Calculations on MgOsGe2 (Cmcm) with r2SCAN, harmonic, at constant volume yield a harmonic heat capacity at 298 K by r2SCAN of 92.8 J/(mol K).